| crystal | symmetry | system | functional | work function [eV] |
|---|---|---|---|---|
| Ta3SiC2 | P63/mmc | (10-12) surface | r2SCAN meta-GGA | 4.0 |
| Dy3TlS | Pnma | (111) surface | r2SCAN+rVV10 | 3.0 |
| TiMoC(11-20) | R3m | film 4.5 angstroms in thickness | r2SCAN meta-GGA | 3.5 |
| RuCo2Al | Fm-3m | (110) surface, 4.1 Å film | PBEsol+SOC | 4.9 |
| Cu2ZrIn | Fm-3m | (111) surface, ending in Zr over Cu | r2SCAN meta-GGA | 3.2 |
| Hf3RhCu2 | P4/mmm | (101) surface, 9.2 Å film | GGA-PBEsol | 4.0 |
| Ta2RuN3(10-10) | P-62m | film 13.3 angstroms in thickness | HSE12 | 4.6 |
| Y6Ru5Ag | - | (001) film, about 7 Å thick ({110} on the underlying cubic axes), with Fe for the outermost Ru | r2SCAN meta-GGA | 3.7 |
| GdAl3(10-11) | R-3m | terminated by Gd over Al | r2SCAN meta-GGA | 3.6 |
| ScTa4C4(110) | I4/m | terminated by Sc over TaC | r2SCAN meta-GGA | 2.7 |
| Ru2Co3Ni | P3m1 | (11-20) surface, 6.5 Å film | r2SCAN meta-GGA | 4.4 |
| Cu2C3S3(110) | P-1 | terminated by S over S and CuCS | r2SCAN meta-GGA | 5.5 |
| Nb3Ge2(100) | P4/mbm | film 3.4 angstroms in thickness | HSE03 | 4.3 |
| Sc3Pd2Au4(112) | I4/mmm | - | r2SCAN meta-GGA | 3.9 |
| LaCu5Sn(10-12) | P6_3/mmc | - | r2SCAN meta-GGA | 4.1 |
| Mo2RhIr | Pmm2 | (010) surface, ending in MoRh over MoIr | r2SCAN meta-GGA | 4.6 |
| SnRuTe(010) | P2_1/c | terminated by Sn over Te | r2SCAN meta-GGA | 4.7 |
| BaV8O16(001) | P-1 | terminated by 2 O over 2 O and 2 V | r2SCAN meta-GGA | 5.8 |
| MoCr3(112) | Cmcm | - | r2SCAN meta-GGA | 4.2 |
| KAg2Te2(105) | I4/mmm | - | r2SCAN+rVV10 | 4.5 |
| Mn3Co3Ga2(001) | Pmmm | terminated by MnGa over 2 Co | r2SCAN meta-GGA | 4.6 |
| Tb2Ni2Zn(013) | Immm | nonmagnetic calculation | r2SCAN meta-GGA | 3.2 |
| Ca2PdAuAs2(10-10) | P-6m2 | terminated by half a layer of Ca over PdAs | r2SCAN meta-GGA | 2.7 |
| LaPt2Ge(110) | Pnma | film 7.7 angstroms in thickness | GGA-PBEsol | 3.8 |